Q: What does DFT (PBEsol) give for LaNi₄In₆ (I-42m, No. 121)?
A: The unit cell volume (22 atoms) is 421.1 Å³ and the volume per atom is 19.14 Å³.

Q: What does SevenNet-l3i5 (machine-learned potential) give for ordered Mg₀.₂Hg₀.₈Te (R3m, No. 160)?
A: The unit cell volume (hexagonal axes) is 1098 Å³ and the number of atoms in the cell is 30.

Task: estimate the DFT (PBEsol) result for ordered Sn₀.₂Ge₀.₈Se (R3m, No. 160).
Answer: unit cell volume (hexagonal axes, 30 atoms) 681.2 Å³ and volume per atom 22.71 Å³

Task: estimate the r2SCAN+D4 result for Na₂HOBr (P2₁/m, No. 11).
Answer: unit cell volume (10 atoms) 164.0 Å³ and volume per atom 16.40 Å³

Task: estimate the r2SCAN+U+rVV10 result for CdFe₂I₆Cl₂ (P-3, No. 147).
Answer: unit cell volume 430.0 Å³, number of formula units Z 1 and volume per atom 39.09 Å³

Q: What does hybrid DFT (HSE06) give for HfI₂ (Pmn2₁, No. 31)?
A: The unit cell volume (Z = 4) is 419.5 Å³.

Q: What does PBE+D3(BJ) give for AlBNAs (Pmm2, No. 25)?
A: The unit cell volume is 48.23 Å³, the number of formula units Z is 1 and the volume per atom is 12.06 Å³.

Task: estimate the hybrid DFT (HSE06) result for Sn₄GeSi₃ (R3m, No. 160).
Answer: unit cell volume (hexagonal axes) 660.6 Å³ and number of formula units Z 3

Task: estimate the revPBE result for orthorhombic BaH₂.
Answer: unit cell volume 230.5 Å³, number of formula units Z 4 and volume per atom 19.21 Å³

Task: estimate the DFT (r2SCAN) result for CaCuIn2 (Cmcm).
Answer: unit cell volume 353.8 Å³ and number of atoms in the cell 16

Task: estimate the DFT (PBE) result for Cs₂CuGaCl₆ (Fm-3m, No. 225).
Answer: unit cell volume 1052 Å³ and number of formula units Z 4

Q: What does DFT (PBEsol) give for CdSr₂O₃ (C2/m, No. 12)?
A: The unit cell volume is 368.4 Å³, the number of atoms in the cell is 24 and the volume per atom is 15.35 Å³.